crystal, symmetry, theory, result
MnCrGeO6, Pna21, r²SCAN+U, unit-cell volume 332.3 Å³; number of formula units Z 4; volume per atom 9.230 Å³
Ca2Zn2Sn, Cmmm, r²SCAN, unit cell volume (10 atoms) 235.8 Å³
SrCa3Ir2Ag2N2, Pmna, r²SCAN, unit cell volume 400.5 Å³; number of atoms in the cell 20; volume per atom 20.03 Å³
orthorhombic MoS8W3, No. 44, PET-MAD-S 1.6+D3(BJ) (machine-learned potential), unit cell volume 429.5 Å³; number of atoms in the cell 24; volume per atom 17.90 Å³
cubic Ta, No. 229, vdW-DF-cx, volume of the unit cell (2 atoms) 35.51 Å³
Pd2NiSb4, R-3m, r²SCAN+rVV10, "conventional cell volume (hexagonal axes, Z = 3) 436.8 Å³; volume per atom 20.80 Å³"
hexagonal Se2TaZr, No. 194, r²SCAN, unit cell volume (8 atoms) 174.5 Å³; volume per atom 21.81 Å³
rhombohedral Ca3Cl13KPb3, No. 146, r²SCAN, cell volume V (hexagonal axes) 1694 Å³; number of formula units Z 3
L12-ordered CrPt3, -, MACE-MPA-0 (machine-learned potential), unit-cell volume (4 atoms) 60.33 Å³
monoclinic LaMg11Zn, No. 12, r²SCAN, cell volume 602.2 Å³; number of atoms in the cell 26
hexagonal Cu2Ga3Sr, No. 191, r²SCAN, unit cell volume (6 atoms) 105.2 Å³
trigonal As2Cu2Hf, No. 164, PET-OMat-S (machine-learned potential), volume of the conventional unit cell 86.24 Å³; number of formula units Z 1
PtNiAl3, P3m1, r²SCAN+rVV10, volume of the conventional unit cell 73.46 Å³; number of atoms in the cell 5
cubic OV, -, rev-vdW-DF2, cell volume V 74.80 Å³; number of formula units Z 4; volume per atom 9.350 Å³
orthorhombic AsCV3, No. 63, r²SCAN, cell volume V (Z = 4) 239.6 Å³
tetragonal In2SbTe, No. 123, r²SCAN+rVV10, cell volume V 114.0 Å³; number of atoms in the cell 4